Calculated properties

r2SCAN+D3(BJ) run on C30H20OTe (P-1) finished: unit cell volume (Z = 2) = 1043 Å³, volume per atom = 10.03 Å³
DFT (r2SCAN) run on TaNbCr2Co2 (Imm2) finished: cell volume V = 155.5 Å³, number of formula units Z = 2